{"compound": "Al2Si2O5(OH)4", "space_group": "P1", "observed": "density = 2.6 g/cm³ (kaolinite)", "method": "r2SCAN+rVV10", "energy above the ground-state hull [meV per atom]": 10, "E_coh [eV/atom]": 5.53, "crystallographic density D_x [g/cm3]": 2.65}
{"compound": "Y₈Ga₃Te₄Se", "space_group": "R-3m", "method": "r2SCAN+rVV10", "minimum Y–Ga interatomic distance [Å]": 2.89, "minimum Y–Se interatomic distance [Å]": 2.94, "minimum Y–Te interatomic distance [Å]": 3.09}